r2SCAN+rVV10 predicts that technetium tetraiodide (P2/c, #13) has an average electron effective mass of 2.10 m_e.
PBEsol+D3(BJ) predicts that HgCd3S3Se (R3m, #160) (remark: doubtful: the gap is so narrow that the bands may be inverted) has an average electron effective mass of 0.04 m_e.
r2SCAN+rVV10 predicts that CaLa2Te4 (I-42d, #122) has an average electron effective mass of 0.60 m_e.
TM predicts that K4H2SeSI2 (Pm, #6) has an average electron effective mass of 0.36 m_e.
DFT-r2SCAN gives Ca2Bi2O2Se3 (C2/m, #12) an average electron effective mass of 0.39 m_e.
r2SCAN+U predicts that LaZnFeSnO6 (Pc) has an average electron effective mass of 47.00 m_e.
r2SCAN+D3(BJ) gives CaMgP2Se6 (R3, #146) an average electron effective mass of 0.68 m_e.
DFT-PBEsol gives Si2GeO6 (Ima2) an average electron effective mass of 0.54 m_e.
DFT-r2SCAN predicts that TlIn(CO3)2 (C2/c) has an average electron effective mass of 1.80 m_e.
DFT-HSE06 predicts that SrPb5Te6 (C2/m, #12) (+3% isotropic strain within the (001) plane) has an average electron effective mass of 0.20 m_e.
DFT-PBEsol predicts that Sc2GaF9 (P-3m1) (-2.4% uniaxial strain along [0001]) (remark: doubtful: two programs disagree under PBEsol) has an average electron effective mass of 4.05 m_e.
DFT-r2SCAN predicts that ramsdellite-type titanium dioxide has an average electron effective mass of 2.60 m_e. In the lab, TiO2 (anatase, I41/amd) shows an electron mass of 1 m_e (single crystal).